First-principles data

compound	space group	functional	result
CdMg2	Cmcm	DFT (PBE)	unit cell volume (12 atoms) 262.0 Å³; volume per atom 21.84 Å³
AlKO4Ti	P31c	r2SCAN meta-GGA	cell volume 229.2 Å³; number of formula units Z 2; volume per atom 16.37 Å³
Tl2SrTa2O7	I4/mmm	r2SCAN meta-GGA	unit cell volume (24 atoms) 364.3 Å³; volume per atom 15.18 Å³
As2SSc3	I4/mmm	r2SCAN meta-GGA	volume of the conventional unit cell (12 atoms) 235.6 Å³
BaPtTlSn2	Imm2	optB88-vdW	unit cell volume (10 atoms) 295.3 Å³
Ge8InRb7Te12	R3	r2SCAN+rVV10	unit cell volume (hexagonal axes) 3065 Å³; number of formula units Z 3; volume per atom 36.49 Å³
Zn3BeSe4	I-42m	r2SCAN meta-GGA	unit cell volume (16 atoms) 339.4 Å³
LiHg2TlS4	I-42m	SG4	unit-cell volume (16 atoms) 389.9 Å³